Simulation summary

With HSE06 with spin-orbit coupling where it matters, at 300 K, we obtain for TlBiO<sub>3</sub> [R3c] a HSE06 electron DOS mass of 3.27 m0.